Computed values

SmBS3 (space group Pna2_1) by r2SCAN meta-GGA -> upper limit of the phonon spectrum 897 1/cm, maximum longitudinal phonon frequency at the Gamma point 897 1/cm, average phonon frequency ⟨ω⟩ 298 1/cm, equivalent Debye temperature for the first phonon frequency moment 572 K, maximum phonon gap width Δω_max 347 1/cm, zero-point energy (ZPE) 55.4 meV atom⁻¹
Sr2Mg4Au3In (space group P-4m2) by r2SCAN meta-GGA -> ρλ along the worst axis 32.1 ×10⁻¹⁶ Ω m²
ZnFeSe2 (space group P-1) by r2SCAN+rVV10 -> calculated energy band gap 0.26 eV
LaYSe3 (space group Pnma), 300 K by r2SCAN+rVV10 -> third-order force as a percentage of the second-order force for classical thermal displacements 16, 4ph percentage of the scattering rate of heat-carrying modes 6, coherences' conductivity κ_C as a percentage of total lattice thermal conductivity 11